First-principles data

We ran DFT (r2SCAN) on ScNb₃Se₆ (P6₃/mcm) and found that its cell volume is 429.6 Å³ and its number of atoms in the cell is 20. When ZrTi3Mn2 (P4/mmm) is calculated with PET-OMat-S (machine-learned potential), the cell volume V is 93.23 Å³, the number of formula units Z is 1 and the volume per atom is 15.54 Å³. We ran DFT (r2SCAN) on Fe₆Si₂B (P-62m) and found that its volume of the unit cell (9 atoms) is 96.12 Å³ and its volume per atom is 10.68 Å³. When NaCl-type PaC is calculated with r²SCAN+rVV10, the cell volume V is 130.5 Å³ and the number of atoms in the cell is 8. We ran DFT-PBE on ordered Ge₀.₇₅Sn₀.₂₅ (P-4m2) and found that its unit cell volume (4 atoms) is 107.5 Å³. When 3R-CuInO₂ is calculated with DFT (LDA), the cell volume (hexagonal axes, Z = 3) is 159.4 Å³ and the volume per atom is 13.28 Å³. When Mn₂Cu₃Ge (P6₃/mmc) is calculated with DFT (r2SCAN) (remark: not the ground state), the cell volume (Z = 2) is 162.3 Å³. When RbBi(SeO₄)₂ (P-3) is calculated with DFT (r2SCAN), the volume of the unit cell (Z = 1) is 214.3 Å³ and the volume per atom is 17.86 Å³. We ran SevenNet-0 (machine-learned potential) on RuFeRhGa (F-43m) and found that its cell volume V (Z = 4) is 219.0 Å³ and its volume per atom is 13.69 Å³. When ZnInGaO₄ (R3m) is calculated with hybrid DFT (HSE06), the unit-cell volume (hexagonal axes) is 244.9 Å³, the number of formula units Z is 3 and the volume per atom is 11.66 Å³. We ran MACE-MPA-0 (machine-learned potential) on RhCu₂In (I-4m2) and found that its unit-cell volume is 118.2 Å³, its number of formula units Z is 2 and its volume per atom is 14.78 Å³. When Sc8Ge4TeSe3 (R-3m) is calculated with DFT (r2SCAN), the unit cell volume (hexagonal axes, 48 atoms) is 1035 Å³ and the volume per atom is 21.55 Å³. We ran MACE-MPA-0 (machine-learned potential) on TaMoRuCo₅ (Amm2) and found that its unit cell volume (Z = 2) is 197.6 Å³ and its volume per atom is 12.35 Å³. We ran DFT (r2SCAN) on AgPS₂ (R-3) and found that its volume of the unit cell (hexagonal axes) is 1534 Å³, its number of formula units Z is 18 and its volume per atom is 21.31 Å³. When Ba₂ScNbO₆ (Pmm2) is calculated with CHGNet 0.3.0 (machine-learned potential), the volume of the unit cell is 146.1 Å³, the number of atoms in the cell is 10 and the volume per atom is 14.61 Å³. When Ni is calculated with rev-vdW-DF2, the conventional cell volume is 42.64 Å³ and the number of atoms in the cell is 4. We ran PET-MAD-S 1.6 (machine-learned potential) on ordered Cd₀.₄Hg₀.₄Zn₀.₂S (R3m) and found that its cell volume V (hexagonal axes) is 733.4 Å³ and its number of atoms in the cell is 30. When AgInSe₂ (R-3m) is calculated with mBEEF, the unit cell volume (hexagonal axes) is 274.8 Å³, the number of atoms in the cell is 12 and the volume per atom is 22.90 Å³. When TiZnGa (P6₃/mmc) is calculated with DFT (r2SCAN), the unit cell volume (6 atoms) is 90.43 Å³. We ran hybrid DFT (HSE06) on Ta3WSi2 (Fmm2) and found that its unit-cell volume is 373.6 Å³ and its number of atoms in the cell is 24. We ran DFT-PBE on GeHfO₃ (Amm2) (remark: doubtful) and found that its unit cell volume (Z = 2) is 141.3 Å³. We ran r²SCAN+rVV10 on Ge₃W₄Te₈I₆ (P312) and found that its unit cell volume is 651.4 Å³, its number of formula units Z is 1 and its volume per atom is 31.02 Å³. We ran PET-MAD-S 1.6 (machine-learned potential) on Cu₂CdSnTe₄ (Aem2) and found that its volume of the unit cell is 974.4 Å³, its number of atoms in the cell is 32 and its volume per atom is 30.45 Å³. We ran r²SCAN+U on K₂CoSnO₄ (I-4) and found that its volume of the conventional unit cell is 263.0 Å³ and its number of formula units Z is 2.